Computed values

PBE+U gives YV2O6 (space group C2) a volume of the conventional unit cell of 422.3 Å³, a number of formula units Z of 4 and a volume per atom of 11.73 Å³. r2SCAN+rVV10 predicts that Hf2OSe3 (space group No. 11) has a cell volume V (12 atoms) of 280.6 Å³. TM predicts that Ta2WMo (space group No. 99) has a conventional cell volume of 66.79 Å³, a number of formula units Z of 1 and a volume per atom of 16.70 Å³. r²SCAN predicts that gamma′-tetranickel nitride has a unit-cell volume of 50.60 Å³, a number of atoms in the cell of 5 and a volume per atom of 10.12 Å³. HSE predicts that CaLa2ZrO6 (space group R3) has a unit cell volume (hexagonal axes, 30 atoms) of 451.1 Å³ and a volume per atom of 15.04 Å³. r2SCAN+rVV10 predicts that orthorhombic magnesium germanium nitride has a conventional cell volume of 187.0 Å³, a number of atoms in the cell of 16 and a volume per atom of 11.69 Å³. GGA-PBE predicts that MnZnTe2 (space group P-3m1) (remark: not the ground state) has a unit cell volume (4 atoms) of 97.36 Å³. r²SCAN gives MnFeGe2 (space group No. 4) a unit-cell volume of 109.2 Å³, a number of atoms in the cell of 8 and a volume per atom of 13.65 Å³. r²SCAN predicts that LuWF6 (space group Fm-3m) has a volume of the conventional unit cell of 579.0 Å³ and a number of atoms in the cell of 32. SCAN+rVV10 predicts that Ga3In3As4Sb2 (space group No. 156) has a unit cell volume of 327.0 Å³ and a number of atoms in the cell of 12. PBE0 predicts that delta-YH2 (space group Fm-3m) has a unit-cell volume of 139.8 Å³, a number of formula units Z of 4 and a volume per atom of 11.65 Å³. PET-OMat-S+D3(BJ) (machine-learned potential) gives GaPO4 (space group I-4) a unit cell volume (12 atoms) of 177.3 Å³.